First-principles data

HSE06 gives Mg2ZnAl3Sb3Te3 (Cm) a unit cell volume of 735.9 Å³, a number of atoms in the cell of 24 and a volume per atom of 30.66 Å³.
PBEsol gives CuTiZr (Cm) a unit cell volume (6 atoms) of 100.4 Å³.